AlGa6Mg in P4/mmm, no. 123
functional: r2SCAN+rVV10
density of states within about 0.2 eV of the Fermi level: 0.347 states/eV per atom

PdMg5Si in P4/mmm, no. 123
functional: r2SCAN
width of the hyperbolic range of photon energy: 0.00 eV
chroma C*: 8
lightness L*: 76
redness a*: 3
yellowness b*: -7
least plasma energy over polarisations: 4.12 eV